Simulation summary

tetragonal Mn2CoGa3 (#123) / r²SCAN / r2SCAN saturation magnetization μ_0M_s: 0.00 T
FeCoPt2 (P4/mmm) / r²SCAN / r2SCAN saturation magnetization μ_0M_s: 1.28 T / self-consistent anisotropy field Ba at the r2SCAN level: 19.2 T / self-consistent r2SCAN energy-product limit: 325 kJ/m³ / dimensionless magnetic hardness calculated self-consistently with r²SCAN: 2.74